formula & symmetry & theory & result \\
\hline
AgCsBr$_{2}$ & #154 & r2SCAN+rVV10 & G 2.7 GPa; tensile modulus 7.6 GPa \\
Co$_{2}$FeH$_{2}$ & #194 & PBE & magnetic moment 0.99 Bohr magnetons per atom \\
GaSnO(BO3) & Pnma & the Bethe-Salpeter equation (on r2SCAN's bands) & S$_{1}$ exciton binding energy (BSE) 0.748 eV; energy separation from S$_{1}$ to the first bright excitonic state 60 meV; E(first non-dark singlet) − E(S$_{1}$) 60 meV; total oscillator strength of the lowest bright exciton 4.94 per nm³; oscillator strength of the first bright exciton along its strongest polarization direction 14.8 per nm³; E(S$_{1}$) − E(T$_{1}$) 540.6 meV \\
RhAlSi & Pnma & r²SCAN & spectrally averaged (700–1350 nm) volume-normalised absorption of a small nanosphere in water 6.6 μm² per μm³; spectrally averaged (400–700 nm) volume-normalised absorption of a small nanosphere in water 11.0 μm² per μm³ \\